Simulation summary

At the r2SCAN+rVV10 level, paraelectric K2SeO4 shows a magnetic moment per formula unit of 0.00 μB.

According to r2SCAN, TaNb2Ge6 (C222) has a total magnetic moment of 0.00 μB/formula unit.